Calculations on Cd3Sb4O12F2 in R-3m, rhombohedral with r2SCAN meta-GGA yield a unit cell volume (hexagonal axes, 63 atoms) of 815.2 Å³.
Calculations on SrPb3S4 in R-3m, rhombohedral with r2SCAN+rVV10 yield a volume of the unit cell (hexagonal axes, 24 atoms) of 637.5 Å³.
Calculations on Ba2MnI2F4 in I4/mmm with r2SCAN+rVV10 yield a volume of the conventional unit cell of 455.0 Å³, a number of atoms in the cell of 18 and a volume per atom of 25.28 Å³.
Calculations on RbLiWO4 in P31c, trigonal with HSE06 hybrid DFT yield a volume of the conventional unit cell of 262.8 Å³ and a number of atoms in the cell of 14.
Calculations on MnCo5Zn6 in Immm with r2SCAN meta-GGA yield a unit cell volume (Z = 2) of 297.4 Å³ and a volume per atom of 12.39 Å³.
With DFT-LDA, we obtain for Ca2FeI6 in Fm-3m a unit cell volume of 1103 Å³ and a number of atoms in the cell of 36.
With DFT (PBEsol), we obtain for CaSnF6 in P312, trigonal a volume of the unit cell (Z = 1) of 123.6 Å³ and a volume per atom of 15.45 Å³.
Calculations on Pd2Ag6Au3 in P-1, triclinic with r2SCAN meta-GGA yield a unit cell volume of 185.2 Å³ and a number of formula units Z of 1.
With SevenNet-0 (machine-learned potential), we obtain for Cd3Mg3S5Se in Pmm2, orthorhombic a unit cell volume of 239.5 Å³, a number of atoms in the cell of 12 and a volume per atom of 19.95 Å³.
Calculations on Zn5S3SeTe in Imm2 with Stillinger-Weber (force field) yield a conventional cell volume (20 atoms) of 445.1 Å³.
Calculations on NaLa2BiO6 in P2_1/c, monoclinic with r2SCAN meta-GGA yield a unit cell volume of 293.6 Å³ and a number of formula units Z of 2.
Calculations on NaEu4B3N6 in Im-3m with PBE+U yield a unit cell volume (28 atoms) of 430.6 Å³ and a volume per atom of 15.38 Å³.
Calculations on Mg2MoO5 in Cmcm, orthorhombic with rMS-RPBEl yield a cell volume (Z = 4) of 393.0 Å³ and a volume per atom of 12.28 Å³.
Calculations on Cr5S8 in C2/m, monoclinic with r2SCAN+rVV10 yield a unit cell volume of 443.6 Å³, a number of atoms in the cell of 26 and a volume per atom of 17.06 Å³.
With r2SCAN meta-GGA, we obtain for Na2ReO3 in P63/mcm a cell volume V (24 atoms) of 323.3 Å³.
Calculations on Ge with GFN1-xTB (tight binding) yield a unit cell volume of 195.2 Å³, a number of atoms in the cell of 8 and a volume per atom of 24.40 Å³.
Calculations on Pd2Zn in Pnma, orthorhombic with r2SCAN meta-GGA yield a unit cell volume (Z = 4) of 172.0 Å³.
Calculations on MgHfN2 in R-3m, rhombohedral with HSE06 hybrid DFT yield a unit cell volume (hexagonal axes) of 134.4 Å³ and a number of atoms in the cell of 12.
With PET-OMat-S (machine-learned potential), we obtain for ZrNbN2 in P4/mmm, tetragonal a unit-cell volume of 46.28 Å³ and a number of formula units Z of 1.
Calculations on Pb5S2Se3 in I4/mmm with HSE06 hybrid DFT yield a cell volume of 565.7 Å³ and a number of formula units Z of 2.
With r2SCAN+U, we obtain for Sr3Ti2TcO9 in C2/m, monoclinic a unit cell volume of 726.0 Å³ and a number of formula units Z of 4.
Calculations on Cs4Zr3Se14 in C2/c, monoclinic with r2SCAN+rVV10 yield a volume of the unit cell of 2741 Å³, a number of atoms in the cell of 84 and a volume per atom of 32.63 Å³.
Calculations on TiSi3C4 in P3m1, trigonal with DFT-LDA yield a unit cell volume of 86.41 Å³ and a number of formula units Z of 1.
With DFT (PBEsol), we obtain for CsLi2P in R-3m, rhombohedral a unit cell volume (hexagonal axes) of 295.6 Å³ and a number of atoms in the cell of 12.
With r2SCAN+D3(BJ), we obtain for SbB3N4 in Imm2, orthorhombic a cell volume V of 210.4 Å³ and a number of formula units Z of 2.
Calculations on CaCu2Co2AuGe2O12 in Pnnn, orthorhombic with HSE06 hybrid DFT yield a unit-cell volume of 376.8 Å³ and a number of atoms in the cell of 40.
With DFT (PBEsol), we obtain for Eu2Pd2Ag in C2/c, monoclinic a unit cell volume (Z = 4) of 437.9 Å³ and a volume per atom of 21.90 Å³.
With MACE-MPA-0 (machine-learned potential), we obtain for B4 MgO a volume of the conventional unit cell of 48.44 Å³ and a number of formula units Z of 2.
With MACE-MPA-0 (machine-learned potential), we obtain for MgZn6O7 in C2/m, monoclinic a cell volume (Z = 2) of 283.1 Å³.
With DFT-LDA, we obtain for Hf2SiGeO8 in C222, orthorhombic a volume of the unit cell of 276.7 Å³ and a number of formula units Z of 2.
With r2SCAN+U, we obtain for FeVF4 in Cmmm, orthorhombic a conventional cell volume (12 atoms) of 148.1 Å³ and a volume per atom of 12.34 Å³.
Calculations on LiMoC2 in R-3m, rhombohedral with PET-OMat-S (machine-learned potential) yield a cell volume V (hexagonal axes, Z = 3) of 127.7 Å³.